ordered SnSe0.5Te0.5 (P4/mmm, #123) by PBEsol => unit cell volume 115.3 Å³, number of atoms in the cell 4
Ru3V2Zr (P4/mmm, #123) by PET-MAD-S 1.6 (machine-learned potential) => unit cell volume (Z = 1) 89.66 Å³
In3AlO6 (Cm) by MACE-MPA-0 (machine-learned potential) => unit cell volume (20 atoms) 266.8 Å³
MnK2Cl4Br2 (I4/mmm, #139) by r2SCAN => unit cell volume 487.4 Å³, number of formula units Z 2
Ga2Ag2GeO6 (C2/m, #12) by r2SCAN => unit cell volume (Z = 2) 279.3 Å³
MgNiH3 (Pm-3m) by PBEsol => unit cell volume (Z = 1) 36.40 Å³
AlPtFe (P63/mmc, #194) by LAK => unit cell volume (Z = 2) 86.90 Å³
BaAg2SiS3Se (P1) by r2SCAN => unit cell volume (8 atoms) 192.1 Å³
Zn4SeTe3 (Cmmm) by SCAN+rVV10 => unit cell volume 347.9 Å³, number of formula units Z 2
BaTiCO (P3m1) by PW91 => unit cell volume 75.04 Å³, number of atoms in the cell 4, volume per atom 18.76 Å³
Al2Sr3O6 (I4/mmm, #139) by r2SCAN+rVV10 => unit cell volume (Z = 2) 281.2 Å³
In5Sb3 (I4/mmm) by r2SCAN => unit cell volume 433.2 Å³, number of formula units Z 2, volume per atom 27.07 Å³
Cr2Sr4C (I41/amd, #141) by PBEsol (remark: not the ground state) => unit cell volume (Z = 4) 890.1 Å³
PdTa (P4/nmm, #129) by LDA => unit cell volume 62.74 Å³, number of formula units Z 2
gamma-Nb5Si3 by mBEEF => unit cell volume (Z = 2) 254.7 Å³, volume per atom 15.92 Å³
VLi3Se4 (I-42m, #121) by r2SCAN => unit cell volume 383.2 Å³, number of atoms in the cell 16
KN3 (R-3m, #166) by PET-OMat-S (machine-learned potential) => unit cell volume (hexagonal axes, 12 atoms) 255.5 Å³
double perovskite ReFeSr2O6 (I4/m, #87) by r2SCAN => unit cell volume 244.2 Å³, number of formula units Z 2
NH4PCl4 (P-1, #2) by r2SCAN+D4 => unit cell volume 384.8 Å³, number of atoms in the cell 20
Ca2ScRuO6 (Fm-3m) by MACE-MPA-0 (machine-learned potential) (remark: not the ground state) => unit cell volume (40 atoms) 507.0 Å³
α-Pd3Nb by PET-MAD-S 1.6 (machine-learned potential) => unit cell volume 122.4 Å³, number of atoms in the cell 8
Ir5FeSc2B2 (P4/mbm, #127) by r2SCAN => unit cell volume (Z = 2) 265.6 Å³
BaCaSn2O6 (P4/mmm) by r2SCAN => unit cell volume 135.1 Å³, number of formula units Z 1
AsI3 (R-3) by r2SCAN+D3 => unit cell volume (hexagonal axes) 933.6 Å³, number of atoms in the cell 24